First-principles data

Calculations on MgBe$_2$Zn$_2$S$_5$ (R3m) with hybrid DFT (HSE06) yield a volume of the unit cell (hexagonal axes, 30 atoms) of 543.0 Å³ and a volume per atom of 18.10 Å³.
With DFT (r2SCAN), we obtain for Cu$_2$SnP (R-3m) a volume of the unit cell (hexagonal axes) of 417.8 Å³ and a number of atoms in the cell of 24.